Simulation summary

According to DFT-r2SCAN, LiAc2SbO6 (C2/m) has a formation energy of -2.9 eV per atom.